DFT results

According to rVV10, C2I4O2Pt2 (space group C2/c) (-1.6% biaxial strain in the (010) plane) has a volume of 28.0 Å³ per atom.
According to DFT (r2SCAN), LaIrPtSi2 (space group P4/nmm) has a volume of 17.9 Å³ per atom.
At the vdW-DF2 level, K2TlBr3 (space group Immm) shows a volume of 38.7 Å³ per atom.
At the r²SCAN+rVV10 level, Cs2KGaAs2 (space group Ibam) shows a volume of 33.9 Å³ per atom.
According to DFT (r2SCAN), VCoB2 (space group Pnma) has a volume of 8.5 Å³ per atom.
According to r²SCAN+D3(BJ), PtO2 (space group P63mc) (+2% biaxial strain in the (0001) plane) has a volume of 11.9 Å³ per atom.
At the r²SCAN+rVV10 level, C16H10Br2F4N2 (space group P-1) shows a volume of 11.4 Å³ per atom.
According to DFT-PBEsol, Ga2SiSe (space group I-42d) (-1% biaxial strain in the (100) plane) has a volume of 22.7 Å³ per atom.
At the DFT (r2SCAN) level, Y2MnZnC (space group P4/mmm) shows a volume of 19.1 Å³ per atom.
According to GFN1-xTB (tight binding), GeC (space group R-3m) has a volume of 12.9 Å³ per atom.
At the SevenNet-0 (machine-learned potential) level, Ca5P8 (space group C2/m) (+1% biaxial strain in the (001) plane) shows a volume of 22.9 Å³ per atom.
At the PET-OMAD-S (machine-learned potential) level, TiIn3 (space group I4/mmm) shows a volume of 20.5 Å³ per atom.